With HSE06 + spin-orbit coupling, we obtain for holes in Ba2YScS5 [Cmc21] a thermopower at 300 K for a doping level of 1e+18 cm⁻³ of 470 μV/K, a thermopower at 300 K for a doping level of 1e+19 cm⁻³ of 276 μV/K, a thermopower at 300 K for a doping level of 1e+20 cm⁻³ of 107 μV/K and a thermopower at 300 K for a doping level of 1e+21 cm⁻³ of 40 μV/K.
With optPBE-vdW, we obtain for In4PAsSb2 [Pmm2] (-0.5% biaxial strain in the (001) plane) a softest optical mode frequency at q = 0 (negative if unstable) of 32.18 cm-1.
Calculations on Ca2Y [P-3m1] with DFT (r2SCAN) yield an absorption cross section per particle volume (C_abs/V) for a small sphere immersed in water, 400 to 700 nm of 50 μm²/μm³ and an absorption cross section per particle volume (C_abs/V) for a small sphere immersed in water, 700 to 1350 nm of 7.6 μm²/μm³.
Calculations on electrons in monoclinic Na2B12H12 with HSE06 + spin-orbit coupling yield a thermopower at 600 K for a doping level of 1e+18 cm⁻³ of -508 μV/K, a thermopower at 600 K for a doping level of 1e+19 cm⁻³ of -313 μV/K and a thermopower at 600 K for a doping level of 1e+20 cm⁻³ of -136 μV/K.
Calculations on orthorhombic PtSi(101) on top of trigonal Ge2As2Te5(0001) with r2SCAN+rVV10 yield a minimum interfacial distance of 2.66 Å and an interface dipole (ID) of 0.76 eV.
Calculations on K2PbBeBr6 [R3] with r2SCAN+rVV10 yield an E_above_hull of 104 meV/atom, a crystal binding energy relative to isolated atoms of 3.15 eV/atom, a ρ_calc of 3.61 g/cc and a spin-orbit-corrected formation energy per atom of -1.355 eV/atom.
Calculations on the (101) surface of Cd2SnSiP4 [I-4] (ending in half a plane of P over Cd, P and Sn and, on the other side, ending in half a plane of P over Cd) with DFT (r2SCAN) yield a surface energy γ̄ (mean of top and bottom surfaces) of 0.82 J m⁻², an E − E_VBM of occupied surface states of 0.31 eV, an energy of the lowest unoccupied surface state below the CBM of 0.70 eV and a mean surface stress (fxx + fyy)/2 (tension positive) of 1.3 N/m.
With HISS, we obtain for PtCd2 [Cmcm] (on the lattice of PtAg2) a calculated band-gap energy of 0.00 eV.
With DFT (r2SCAN), we obtain for ZrCo4Zn [F-43m] a net spin moment of 0.94 μB per atom.
Calculations on C6H12O4S [P21] with r2SCAN+rVV10 yield a zz component of the S electric-field-gradient tensor in its principal axis system of -26.5 ×10²¹ V/m², a sulfur electric field gradient (EFG) asymmetry parameter of 0.59, a magnitude of the S quadrupole coupling constant of 44.5 MHz and a maximum sulfur nuclear quadrupole resonance (NQR) frequency of 23.5 MHz.
Calculations on Mg2ZnS3 [Cc] with r2SCAN, of the electrons alone, at long wavelengths yield an optical anisotropy Δn of 0.010 and a refractive index n of 2.061.
With HSE06 + spin-orbit coupling, we obtain for electrons in beta-LiAl [Fd-3m] a thermopower at 900 K for a doping level of 1e+18 cm⁻³ of -22 μV/K, a thermopower at 900 K for a doping level of 1e+19 cm⁻³ of -22 μV/K, a thermopower at 900 K for a doping level of 1e+20 cm⁻³ of -28 μV/K and a thermopower at 900 K for a doping level of 1e+21 cm⁻³ of -64 μV/K.